{"formula": "NiAl₂Si", "sg": "#164", "xc": "r2SCAN", "unscreened free-carrier plasma energy ħω_p [eV]": 6.53, "lowest bare plasma energy over all polarisations [eV]": 6.06, "position of the lowest plasmon resonance [eV]": 17.45, "localised surface plasmon Q factor (−ε_1/ε_2) for 633 nm light": 0.23, "solar absorptance α_s (opaque) [%]": 38, "T_lum (film thickness 10 nm) [%]": 26}
{"formula": "La₂Ir₃PdGe₄", "sg": "#115", "xc": "r2SCAN", "unscreened free-carrier plasma energy ħω_p [eV]": 3.84, "lowest bare plasma energy over all polarisations [eV]": 1.81, "position of the lowest plasmon resonance [eV]": 15.58, "localised surface plasmon Q factor (−ε_1/ε_2) for 633 nm light": 0.24, "solar absorptance α_s (opaque) [%]": 42, "T_lum (film thickness 10 nm) [%]": 38}
{"formula": "HfZr₈", "sg": "#191", "xc": "r2SCAN", "unscreened free-carrier plasma energy ħω_p [eV]": 3.79, "lowest bare plasma energy over all polarisations [eV]": 3.73, "position of the lowest plasmon resonance [eV]": 8.99, "solar absorptance α_s (opaque) [%]": 40, "T_lum (film thickness 10 nm) [%]": 17, "hyperbolic bandwidth [eV]": 0.00}
{"formula": "CaPdPt₂", "sg": "#166", "xc": "r2SCAN", "unscreened free-carrier plasma energy ħω_p [eV]": 3.67, "lowest bare plasma energy over all polarisations [eV]": 1.95, "position of the lowest plasmon resonance [eV]": 9.43, "localised surface plasmon Q factor (−ε_1/ε_2) for 633 nm light": 0.45, "solar absorptance α_s (opaque) [%]": 35, "T_lum (film thickness 10 nm) [%]": 23}
{"formula": "SrCa₃Zn₂", "sg": "#99", "xc": "r2SCAN", "unscreened free-carrier plasma energy ħω_p [eV]": 4.12, "lowest bare plasma energy over all polarisations [eV]": 4.00, "position of the lowest plasmon resonance [eV]": 9.56, "localised surface plasmon Q factor (−ε_1/ε_2) for 633 nm light": 1.7, "solar absorptance α_s (opaque) [%]": 30, "T_lum (film thickness 10 nm) [%]": 56}
{"formula": "Sc₂Co₃Pt", "sg": "#166", "xc": "r2SCAN", "unscreened free-carrier plasma energy ħω_p [eV]": 3.31, "lowest bare plasma energy over all polarisations [eV]": 3.02, "position of the lowest plasmon resonance [eV]": 11.53, "localised surface plasmon Q factor (−ε_1/ε_2) for 633 nm light": 0.25, "solar absorptance α_s (opaque) [%]": 39, "T_lum (film thickness 10 nm) [%]": 21}
{"formula": "T-50 B", "xc": "r2SCAN", "unscreened free-carrier plasma energy ħω_p [eV]": 2.98, "lowest bare plasma energy over all polarisations [eV]": 2.39, "solar absorptance α_s (opaque) [%]": 53, "T_lum (film thickness 10 nm) [%]": 71, "hyperbolic bandwidth [eV]": 0.00, "mean imaginary dielectric constant ε₂ due to interband transitions at wavelengths of 800 to 2500 nm": 21}
{"formula": "Ca₂Ga₂Si", "sg": "#12", "xc": "r2SCAN", "unscreened free-carrier plasma energy ħω_p [eV]": 2.97, "lowest bare plasma energy over all polarisations [eV]": 1.38, "position of the lowest plasmon resonance [eV]": 12.93, "solar absorptance α_s (opaque) [%]": 52, "T_lum (film thickness 10 nm) [%]": 25, "hyperbolic bandwidth [eV]": 0.10}
{"formula": "Ag₄Ga₅Al", "sg": "#10", "xc": "r2SCAN", "unscreened free-carrier plasma energy ħω_p [eV]": 7.74, "lowest bare plasma energy over all polarisations [eV]": 5.67, "position of the lowest plasmon resonance [eV]": 12.53, "localised surface plasmon Q factor (−ε_1/ε_2) for 633 nm light": 1.1, "solar absorptance α_s (opaque) [%]": 18, "T_lum (film thickness 10 nm) [%]": 17}
{"formula": "Zr6PdGe2", "sg": "P-62m", "xc": "r2SCAN", "unscreened free-carrier plasma energy ħω_p [eV]": 3.06, "lowest bare plasma energy over all polarisations [eV]": 2.12, "position of the lowest plasmon resonance [eV]": 16.04, "localised surface plasmon Q factor (−ε_1/ε_2) for 633 nm light": 0.03, "solar absorptance α_s (opaque) [%]": 42, "T_lum (film thickness 10 nm) [%]": 22}
{"formula": "La2MgAu3Sn4", "sg": "P-4m2", "xc": "r2SCAN", "unscreened free-carrier plasma energy ħω_p [eV]": 3.77, "lowest bare plasma energy over all polarisations [eV]": 1.78, "position of the lowest plasmon resonance [eV]": 12.54, "solar absorptance α_s (opaque) [%]": 43, "T_lum (film thickness 10 nm) [%]": 21, "hyperbolic bandwidth [eV]": 0.03}
{"formula": "Y₂Ru₃Ga", "sg": "#194", "xc": "r2SCAN", "unscreened free-carrier plasma energy ħω_p [eV]": 3.50, "lowest bare plasma energy over all polarisations [eV]": 3.20, "position of the lowest plasmon resonance [eV]": 14.68, "localised surface plasmon Q factor (−ε_1/ε_2) for 633 nm light": 0.05, "solar absorptance α_s (opaque) [%]": 37, "T_lum (film thickness 10 nm) [%]": 19}
{"formula": "Nb₁₂RuAu₃", "sg": "#47", "xc": "r2SCAN", "unscreened free-carrier plasma energy ħω_p [eV]": 2.61, "lowest bare plasma energy over all polarisations [eV]": 2.51, "position of the lowest plasmon resonance [eV]": 15.39, "localised surface plasmon Q factor (−ε_1/ε_2) for 633 nm light": 0.24, "solar absorptance α_s (opaque) [%]": 32, "T_lum (film thickness 10 nm) [%]": 12}
{"formula": "Sr₂PdAl₆", "sg": "#164", "xc": "r2SCAN", "unscreened free-carrier plasma energy ħω_p [eV]": 4.19, "position of the lowest plasmon resonance [eV]": 13.13, "localised surface plasmon Q factor (−ε_1/ε_2) for 633 nm light": 0.42, "solar absorptance α_s (opaque) [%]": 35, "T_lum (film thickness 10 nm) [%]": 26, "hyperbolic bandwidth [eV]": 0.00}
{"formula": "Pd₂Hg₅", "sg": "#127", "xc": "r2SCAN", "unscreened free-carrier plasma energy ħω_p [eV]": 5.32, "localised surface plasmon Q factor (−ε_1/ε_2) for 633 nm light": 0.60, "solar absorptance α_s (opaque) [%]": 32, "T_lum (film thickness 10 nm) [%]": 32, "hyperbolic bandwidth [eV]": 0.00, "mean imaginary dielectric constant ε₂ due to interband transitions at wavelengths of 800 to 2500 nm": 47}
{"formula": "SrPdZn", "sg": "P-6m2", "xc": "r2SCAN", "unscreened free-carrier plasma energy ħω_p [eV]": 5.26, "lowest bare plasma energy over all polarisations [eV]": 4.11, "position of the lowest plasmon resonance [eV]": 6.62, "localised surface plasmon Q factor (−ε_1/ε_2) for 633 nm light": 0.60, "solar absorptance α_s (opaque) [%]": 39}
{"formula": "Zr₅RuCu₄", "sg": "#123", "xc": "r2SCAN", "unscreened free-carrier plasma energy ħω_p [eV]": 3.62, "lowest bare plasma energy over all polarisations [eV]": 2.21, "position of the lowest plasmon resonance [eV]": 13.87, "localised surface plasmon Q factor (−ε_1/ε_2) for 633 nm light": 0.10, "solar absorptance α_s (opaque) [%]": 42, "T_lum (film thickness 10 nm) [%]": 29}
{"formula": "PdGa3Sn", "sg": "P21/m", "xc": "r2SCAN", "unscreened free-carrier plasma energy ħω_p [eV]": 5.95, "lowest bare plasma energy over all polarisations [eV]": 4.71, "position of the lowest plasmon resonance [eV]": 14.11, "localised surface plasmon Q factor (−ε_1/ε_2) for 633 nm light": 0.65, "solar absorptance α_s (opaque) [%]": 24, "T_lum (film thickness 10 nm) [%]": 10}
{"formula": "Ca₂AgAl₇", "sg": "#99", "xc": "r2SCAN", "unscreened free-carrier plasma energy ħω_p [eV]": 4.19, "lowest bare plasma energy over all polarisations [eV]": 1.30, "position of the lowest plasmon resonance [eV]": 13.08, "solar absorptance α_s (opaque) [%]": 39, "T_lum (film thickness 10 nm) [%]": 14, "hyperbolic bandwidth [eV]": 0.19}
{"formula": "HfZr₅Zn₄", "sg": "#123", "xc": "r2SCAN", "unscreened free-carrier plasma energy ħω_p [eV]": 2.76, "lowest bare plasma energy over all polarisations [eV]": 1.25, "position of the lowest plasmon resonance [eV]": 15.85, "solar absorptance α_s (opaque) [%]": 44, "T_lum (film thickness 10 nm) [%]": 20, "hyperbolic bandwidth [eV]": 0.00}
{"formula": "Rh₇Al₃", "sg": "#12", "xc": "r2SCAN", "unscreened free-carrier plasma energy ħω_p [eV]": 3.54, "lowest bare plasma energy over all polarisations [eV]": 2.43, "position of the lowest plasmon resonance [eV]": 19.94, "localised surface plasmon Q factor (−ε_1/ε_2) for 633 nm light": 0.26, "solar absorptance α_s (opaque) [%]": 33, "T_lum (film thickness 10 nm) [%]": 15}
{"formula": "Sr₂NiAgN", "sg": "#123", "xc": "r2SCAN", "unscreened free-carrier plasma energy ħω_p [eV]": 3.63, "lowest bare plasma energy over all polarisations [eV]": 2.75, "position of the lowest plasmon resonance [eV]": 9.57, "solar absorptance α_s (opaque) [%]": 52, "T_lum (film thickness 10 nm) [%]": 41, "hyperbolic bandwidth [eV]": 0.00}
{"formula": "Ba₂Pd₃ZnGe₄", "sg": "#115", "xc": "r2SCAN", "unscreened free-carrier plasma energy ħω_p [eV]": 4.47, "lowest bare plasma energy over all polarisations [eV]": 3.15, "position of the lowest plasmon resonance [eV]": 12.19, "localised surface plasmon Q factor (−ε_1/ε_2) for 633 nm light": 0.51, "solar absorptance α_s (opaque) [%]": 39, "T_lum (film thickness 10 nm) [%]": 38}
{"formula": "MgZr2Zn2", "sg": "Cmmm", "xc": "r2SCAN", "unscreened free-carrier plasma energy ħω_p [eV]": 3.40, "lowest bare plasma energy over all polarisations [eV]": 3.02, "position of the lowest plasmon resonance [eV]": 14.75, "localised surface plasmon Q factor (−ε_1/ε_2) for 633 nm light": 0.17, "solar absorptance α_s (opaque) [%]": 43, "T_lum (film thickness 10 nm) [%]": 24}